Simulation summary

Within PET-OMat-S+D3(BJ) (machine-learned potential), InGaAlN3 (Cm) is found to have a volume of the unit cell of 148.3 Å³ and a number of atoms in the cell of 12. Lu2TeO6 (P321) was studied in r2SCAN+rVV10, where its volume of the conventional unit cell (Z = 3) equals 349.6 Å³. Ti3Fe9Si4 (Pm-3m) was studied in DFT (PBE), where its unit cell volume equals 181.6 Å³ and its number of formula units Z equals 1. WMoN2 (P3m1) was studied in DFT (PBE), where its unit cell volume equals 81.78 Å³ and its number of formula units Z equals 2. MnCoRhZn (F-43m) was studied in r2SCAN meta-GGA, where its cell volume (Z = 4) equals 206.9 Å³. Hf3ZrSe4Te4 (Cm) was studied in PBE+D3(BJ), where its volume of the unit cell equals 638.7 Å³ and its number of formula units Z equals 2. Within r2SCAN+D3(BJ)-ATM, BiSO (I4/mmm) is found to have a cell volume of 224.0 Å³, a number of atoms in the cell of 12 and a volume per atom of 18.67 Å³. Within DFT (PBEsol), magnetite (Fe3O4) (Fd-3m) is found to have a unit-cell volume of 564.9 Å³ and a number of formula units Z of 8. Ga2AlP3 (I-4m2) was studied in PET-OMAD-S (machine-learned potential), where its volume of the unit cell equals 242.7 Å³ and its number of formula units Z equals 2. NiGaF7 (Pmma) was studied in r2SCAN+rVV10, where its volume of the unit cell equals 212.2 Å³, its number of formula units Z equals 2 and its volume per atom equals 11.79 Å³. Within MACE-MPA-0+D3(BJ) (machine-learned potential), Cd2SnGeO6 (R3) is found to have a unit cell volume (hexagonal axes) of 345.1 Å³ and a number of formula units Z of 3. Cu3InSb (P-6m2) was studied in vdW-DF3-opt1, where its unit cell volume (5 atoms) equals 85.88 Å³ and its volume per atom equals 17.18 Å³. Within DFT (PBEsol), WTi3 (R-3m) is found to have a unit cell volume (hexagonal axes, Z = 3) of 190.5 Å³. Within SevenNet-0 (machine-learned potential), CaMg3Ge8O20 (Pm) is found to have a unit cell volume (32 atoms) of 341.4 Å³. Within r2SCAN meta-GGA, YIn3O6 (R-3) is found to have a unit cell volume (hexagonal axes, 60 atoms) of 790.8 Å³ and a volume per atom of 13.18 Å³. Within rev-vdW-DF2, Cd2P2Se6 (R-3) is found to have a unit cell volume (hexagonal axes) of 741.9 Å³, a number of formula units Z of 3 and a volume per atom of 24.73 Å³. NP-LaPdSn was studied in DFT (PBEsol), where its unit-cell volume (Z = 4) equals 283.3 Å³. Ca2ZnNiRu (Cm) was studied in r2SCAN meta-GGA, where its unit-cell volume (Z = 2) equals 198.2 Å³ and its volume per atom equals 19.82 Å³. MgAg2In (Fm-3m) was studied in PET-OMAD-S (machine-learned potential), where its volume of the conventional unit cell (Z = 4) equals 293.4 Å³. Within PET-OMat-S (machine-learned potential), LuNi2P2 (P-3m1) is found to have a unit cell volume of 76.30 Å³ and a number of formula units Z of 1. CdZnSeTe (Cm) was studied in MACE-MPA-0+D3(BJ) (machine-learned potential), where its unit cell volume (16 atoms) equals 460.0 Å³ and its volume per atom equals 28.75 Å³. Zr2Tc (Cmcm) was studied in r2SCAN meta-GGA, where its unit-cell volume equals 235.3 Å³ and its number of formula units Z equals 4. TmNi2Ge2 (I4/mmm) was studied in DFT (PBEsol), where its unit-cell volume (10 atoms) equals 153.0 Å³. Pt3Ag (Cmmm) was studied in r2SCAN+D3(BJ)-ATM, where its unit-cell volume equals 124.0 Å³ and its number of atoms in the cell equals 8.